Simulation summary

Formula, Space group, Functional, Conventional cell volume (Z = 2) [Å³]
MgCd₃Zn₂Te₂S₄, "Cm, monoclinic", DFT-HSE06, 624.6